{"formula": "GaNiFeNb", "sg": "I4̄m2", "xc": "PBEsol+DMFT", "electronic heat capacity coefficient γ [mJ/(mol K²)]": 19.644}
{"formula": "ordered Mg₂PtIn₀.₅Ga₀.₅", "sg": "P6̄m2", "xc": "r2SCAN", "energy above hull [meV/atom]": 34, "cohesive energy [eV/atom]": 3.57, "states at Fermi level [per eV per atom]": 0.30, "unenhanced Sommerfeld coefficient [mJ/(mol K²)]": 2.80, "density [g/cm³]": 7.46, "formation energy with spin-orbit coupling [eV/atom]": -0.627}
{"formula": "Sr2Pd2Pt2P3", "sg": "I-4m2", "xc": "r2SCAN", "energy above hull [meV/atom]": 0.0, "cohesive energy [eV/atom]": 4.74, "states at Fermi level [per eV per atom]": 0.33, "unenhanced Sommerfeld coefficient [mJ/(mol K²)]": 7.02, "density [g/cm³]": 8.50, "formation energy with spin-orbit coupling [eV/atom]": -1.023}
{"formula": "FeY₂C₂", "sg": "C2/m", "case": "+1.5% biaxial strain in the (001) plane", "xc": "PBEsol+DMFT", "electronic heat capacity coefficient γ [mJ/(mol K²)]": 21.390}